We ran r2SCAN+rVV10 on Ba5Sb3 [P63/mcm] and found that its unit cell volume (16 atoms) is 679.8 Å³ and its volume per atom is 42.49 Å³. When CdSnO2 [P4mm] is calculated with PBE+D3(BJ), the unit cell volume (4 atoms) is 68.11 Å³. We ran MACE-MPA-0 (machine-learned potential) on Cd3HgSb4As2P2 [Cm] and found that its unit cell volume is 642.5 Å³ and its number of formula units Z is 2. When Cs2SnGeI6 [Fm-3m] is calculated with r2SCAN+rVV10, the unit cell volume (40 atoms) is 1739 Å³. When RhSnCl5 [P212121] is calculated with r²SCAN, the unit cell volume (Z = 4) is 882.0 Å³ and the volume per atom is 31.50 Å³. We ran r2SCAN+D3 on Ba3Ir [P63/mcm] and found that its unit cell volume (8 atoms) is 392.6 Å³ and its volume per atom is 49.07 Å³. We ran r²SCAN on CsCa2TaO5 [Immm] and found that its unit cell volume (18 atoms) is 270.7 Å³ and its volume per atom is 15.04 Å³. When Rb3OsO5 [Cmcm] is calculated with r²SCAN, the unit cell volume (36 atoms) is 683.6 Å³. We ran HSE06 on ZrTa2O6 [Pbcn] and found that its unit cell volume is 430.2 Å³, its number of formula units Z is 4 and its volume per atom is 11.95 Å³. We ran r2SCAN+U on FeO(OH) [P31m] and found that its unit cell volume (12 atoms) is 100.4 Å³ and its volume per atom is 8.370 Å³. We ran r²SCAN on rocksalt LaS and found that its unit cell volume (Z = 4) is 203.6 Å³. When MnFeNi2 [P4/mmm] is calculated with PBE, the unit cell volume is 47.39 Å³ and the number of atoms in the cell is 4. We ran HSE06 on IrRh2Al4 [Cmmm] and found that its unit cell volume is 204.5 Å³ and its number of atoms in the cell is 14. We ran LDA on ZrSi2C3 [Imm2] and found that its unit cell volume (Z = 2) is 140.8 Å³ and its volume per atom is 11.74 Å³. When Sr2YNbO6 [Fm-3m] is calculated with r2SCAN+rVV10, the unit cell volume (40 atoms) is 576.4 Å³ and the volume per atom is 14.41 Å³. We ran BLYP on YCoH6 [R-3m] and found that its unit cell volume (hexagonal axes, Z = 3) is 186.8 Å³ and its volume per atom is 7.783 Å³. We ran r²SCAN on BeAl2O4 [I-42d] and found that its unit cell volume is 261.2 Å³, its number of formula units Z is 4 and its volume per atom is 9.330 Å³. When LiLa2LuSi2O8F2 [P21] is calculated with r²SCAN, the unit cell volume (32 atoms) is 409.0 Å³ and the volume per atom is 12.78 Å³. We ran LDA on SiS2 [P6222] and found that its unit cell volume is 228.4 Å³, its number of formula units Z is 3 and its volume per atom is 25.37 Å³. When HfAlC [P3] is calculated with PBEsol, the unit cell volume (Z = 24) is 990.7 Å³ and the volume per atom is 13.76 Å³. When La3Zn3Si2Ge [R32] is calculated with LDA, the unit cell volume (hexagonal axes) is 580.1 Å³ and the number of formula units Z is 3. We ran r2SCAN-L on MoVAl6 [P4/mmm] and found that its unit cell volume is 116.5 Å³ and its number of formula units Z is 1. We ran r²SCAN on tetragonal Tm2Ge2O7 and found that its unit cell volume is 554.0 Å³, its number of formula units Z is 4 and its volume per atom is 12.59 Å³. We ran PET-OMAD-S (machine-learned potential) on In2Al2N3P [Pmm2] and found that its unit cell volume is 118.7 Å³ and its number of atoms in the cell is 8.